Computed values

With r2SCAN+rVV10 with HSE06 band edges, we obtain for an antimonene/InSe van der Waals heterostructure (remark: this method failed a lab check: barrier for holes) a VBO (InSe relative to antimonene) of -1.495 eV.

With r2SCAN+rVV10 with HSE06 band edges, we obtain for a HfNBr/PtSe2 van der Waals heterostructure (remark: this method failed a lab check: barrier for holes) a VBO (PtSe2 relative to HfNBr) of 1.163 eV.

With r2SCAN+rVV10 with HSE06 band edges, we obtain for a PtSe2/MoSi2N4 van der Waals heterostructure (remark: this method failed a lab check: barrier for holes) a VBO (MoSi2N4 relative to PtSe2) of -0.158 eV.

Calculations on a MoSSe/WSi2N4 van der Waals heterostructure with r2SCAN+rVV10 with HSE06 band edges (remark: this method failed a lab check: barrier for holes) yield a VBO (WSi2N4 relative to MoSSe) of -0.138 eV.

Calculations on a Mo0.75W0.25Te2/PtTe2 van der Waals heterostructure with r2SCAN+rVV10 with HSE06 band edges (remark: this method failed a lab check: barrier for holes) yield a VBO (PtTe2 relative to Mo0.75W0.25Te2) of 0.510 eV.

Calculations on a HfSSe/Mo0.5W0.5Se2 van der Waals heterostructure with r2SCAN+rVV10 with HSE06 band edges (remark: this method failed a lab check: barrier for holes) yield a VBO (Mo0.5W0.5Se2 relative to HfSSe) of 0.730 eV.

With r2SCAN+rVV10 with HSE06 band edges, we obtain for a HfS3/HfS2 van der Waals heterostructure (remark: this method failed a lab check: barrier for holes) a VBO (HfS2 relative to HfS3) of -0.301 eV.

Calculations on a PtSeTe/WSi2N4 van der Waals heterostructure with r2SCAN+rVV10 with HSE06 band edges (remark: this method failed a lab check: barrier for holes) yield a VBO (WSi2N4 relative to PtSeTe) of -0.938 eV.

Calculations on MgI2 on In2Se3-oct with r2SCAN+rVV10 with HSE06 band edges (remark: this method failed a lab check: barrier for holes) yield a VBO (In2Se3-oct relative to MgI2) of -0.126 eV.

Calculations on a ZrS3/GeI2 van der Waals heterostructure with r2SCAN+rVV10 with HSE06 band edges (remark: this method failed a lab check: barrier for holes) yield a VBO (GeI2 relative to ZrS3) of 0.372 eV.

Calculations on Mo0.75W0.25Se2 on MoSe2 with r2SCAN+rVV10 with HSE06 band edges (remark: this method failed a lab check: barrier for holes) yield a VBO (MoSe2 relative to Mo0.75W0.25Se2) of -0.102 eV.

With r2SCAN+rVV10 with HSE06 band edges, we obtain for WSTe on PtS2 (remark: unreliable, as it has next to no gap; this method failed a lab check: barrier for holes) a VBO (PtS2 relative to WSTe) of -2.12 eV.

With r2SCAN+rVV10 with HSE06 band edges, we obtain for a PdS2/MoSTe van der Waals heterostructure (remark: this method failed a lab check: barrier for holes) a VBO (MoSTe relative to PdS2) of 1.401 eV.

Calculations on a ZrS2/SnSe2 van der Waals heterostructure with r2SCAN+rVV10 with HSE06 band edges (remark: this method failed a lab check: barrier for holes) yield a VBO (SnSe2 relative to ZrS2) of 0.456 eV.

With r2SCAN+rVV10 with HSE06 band edges, we obtain for a MoTeS/ZrSeS van der Waals heterostructure (remark: this method failed a lab check: barrier for holes) a VBO (ZrSeS relative to MoTeS) of -0.000904 eV.

Calculations on a MgI2/SnSe2 van der Waals heterostructure with r2SCAN+rVV10 with HSE06 band edges (remark: this method failed a lab check: barrier for holes) yield a VBO (SnSe2 relative to MgI2) of 0.262 eV.